hybrid DFT (HSE06) predicts that K3AgS2 [R-3c, no. 167] has a theoretical minimum direct band gap of 3.51 eV and a theoretical fundamental gap including spin–orbit effects of 3.38 eV.